Calculated properties

We ran r2SCAN on ZrSi2 (Cmcm) and found that its lowest optical phonon at the zone centre (negative if imaginary) is 154.8 cm⁻¹.

When AlAs3In2 (C2221) is calculated with r2SCAN, the lowest optical phonon at the zone centre (negative if imaginary) is 54.72 cm⁻¹, the mean lattice thermal conductivity at 300 K is 14.84 W/(m K) and the mean lattice thermal conductivity at 300 K with a single isotope of each element is 14.86 W/(m K).

We ran bond-order (force field) on SC16 AsGa (ε_biax = +1.5% in the (111) plane) and found that its lowest optical phonon at the zone centre (negative if imaginary) is 61.18 cm⁻¹.

We ran HSE06 on MnAlSn (Pnma) (+1.6% biaxial strain in the (001) plane, other dimensions held) and found that its lowest optical phonon at the zone centre (negative if imaginary) is 90.70 cm⁻¹.

When O3S (P21/c) (ε_biax = +3% in the (010) plane) is calculated with PET-OMAD-S+D3(BJ) (machine-learned potential), the lowest optical phonon at the zone centre (negative if imaginary) is 34.94 cm⁻¹.

When Al2O6SrTi (R-3) is calculated with r2SCAN, the lowest optical phonon at the zone centre (negative if imaginary) is 99.44 cm⁻¹, the mean lattice thermal conductivity at 300 K is 7.817 W/(m K), the lattice thermal conductivity across the c axis at 300 K is 9.288 W/(m K) and the mean lattice thermal conductivity at 300 K with a single isotope of each element is 7.844 W/(m K).

We ran HSE06 on Pb4SSe2Te (R3m) and found that its lowest optical phonon at the zone centre (negative if imaginary) is 15.75 cm⁻¹.

When Cs2F6PbZn (Fm-3m) is calculated with PBEsol, the lowest optical phonon at the zone centre (negative if imaginary) is 66.41 cm⁻¹, the mean electronic relative permittivity is 2.938, the long-wavelength refractive index (mean over directions) is 1.714 and the birefringence (extraordinary less ordinary index) is 0.000.

When Co4N (Pm-3m) (+2% strain along the [111] axis, no transverse cell relaxation) is calculated with PBEsol, the lowest optical phonon at the zone centre (negative if imaginary) is 99.99 cm⁻¹.

When YMnPb (P63/mmc) (on the lattice of ScMnPb) is calculated with PBEsol, the lowest optical phonon at the zone centre (negative if imaginary) is 82.70 cm⁻¹.

We ran rigid-ion Morse (force field) on GdScO3 (Pnma) (+1% uniaxial strain along [100]) and found that its lowest optical phonon at the zone centre (negative if imaginary) is 66.65 cm⁻¹.

We ran PET-OMat-S (machine-learned potential) on HfCoGe2 (P4/nmm) (+4.5% biaxial strain in the (110) plane, other dimensions held) and found that its lowest optical phonon at the zone centre (negative if imaginary) is 68.69 cm⁻¹.

When La5YAu4Zn2 (I4mm) is calculated with PBEsol, the lowest optical phonon at the zone centre (negative if imaginary) is 26.12 cm⁻¹.

When 15R-CSi (uniaxially strained by +1.6% along [11-20]) is calculated with SevenNet-l3i5 (machine-learned potential), the lowest optical phonon at the zone centre (negative if imaginary) is 140.5 cm⁻¹.

We ran PBEsol on Cs2NbO6Ta (Amm2) and found that its lowest optical phonon at the zone centre (negative if imaginary) is 104.1 cm⁻¹, its mean electronic relative permittivity is 4.613 and its long-wavelength refractive index (mean over directions) is 2.148.

We ran PBEsol on Ca3F2Si (Cmcm) and found that its lowest optical phonon at the zone centre (negative if imaginary) is 63.86 cm⁻¹.

When S2Zr (P63mc) is calculated with rVV10, the lowest optical phonon at the zone centre (negative if imaginary) is 22.92 cm⁻¹ and the lattice thermal conductivity across the c axis at 300 K is 11.20 W/(m K). Measurements on S2Zr (P-3m1) find a thermal conductivity of 2.22 W/(m K).

When AuNb7 (P4/mmm) is calculated with r2SCAN, the lowest optical phonon at the zone centre (negative if imaginary) is 93.90 cm⁻¹.

We ran MACE-MPA-0 (machine-learned potential) on Bi4La3Y (Cmmm) and found that its lowest optical phonon at the zone centre (negative if imaginary) is 48.26 cm⁻¹.

We ran vdW-DF3-opt1 on BPSi2 (I-42d) (at 6 gigapascals) and found that its lowest optical phonon at the zone centre (negative if imaginary) is 193.0 cm⁻¹.

We ran PET-OMat-S (machine-learned potential) on Mo8Co (I4/mmm) and found that its lowest optical phonon at the zone centre (negative if imaginary) is 101.3 cm⁻¹.

When bcc SF6 (Im-3m) (at 2 GPa) is calculated with HSE06+D3, the lowest optical phonon at the zone centre (negative if imaginary) is -56.65 cm⁻¹.

When CoTe5 (P2/m) is calculated with PET-OMat-S (machine-learned potential) (remark: doubtful), the lowest optical phonon at the zone centre (negative if imaginary) is -42.11 cm⁻¹.

We ran PBEsol on ZrCr2Mn (F-43m) (on the lattice of TiCr2Mn) and found that its lowest optical phonon at the zone centre (negative if imaginary) is 289.9 cm⁻¹.

We ran SevenNet-0 (machine-learned potential) on Co2NbRu4Ta (I4/mmm) and found that its lowest optical phonon at the zone centre (negative if imaginary) is 27.40 cm⁻¹.

We ran PBEsol on CaGaPt2Sr (Imm2) (ε_biax = -1.5% in the (010) plane) and found that its lowest optical phonon at the zone centre (negative if imaginary) is 87.51 cm⁻¹.

We ran PET-OMAD-S (machine-learned potential) on Al3Ti2W (Cmmm) and found that its lowest optical phonon at the zone centre (negative if imaginary) is 176.1 cm⁻¹.

We ran r2SCAN on BrHSTl2 (P21/m) (uniaxially strained by +2% along [100]) and found that its lowest optical phonon at the zone centre (negative if imaginary) is 22.84 cm⁻¹, its mean electronic relative permittivity is 5.566 and its long-wavelength refractive index (mean over directions) is 2.359.

When NTa (P-62m) (ε_biax = +0.8% in the (0001) plane) is calculated with PET-OMat-S (machine-learned potential), the lowest optical phonon at the zone centre (negative if imaginary) is 153.6 cm⁻¹.

We ran PBEsol on CFe2Ga2Y (P4/mmm) and found that its lowest optical phonon at the zone centre (negative if imaginary) is 130.6 cm⁻¹.

We ran SevenNet-l3i5 (machine-learned potential) on Al2CY6 (Fm-3m) and found that its lowest optical phonon at the zone centre (negative if imaginary) is -45.63 cm⁻¹.

When CuHgInTe3 (Cm) is calculated with r2SCAN, the lowest optical phonon at the zone centre (negative if imaginary) is 28.17 cm⁻¹, the mean lattice thermal conductivity at 300 K is 1.952 W/(m K) and the mean lattice thermal conductivity at 300 K with a single isotope of each element is 1.960 W/(m K).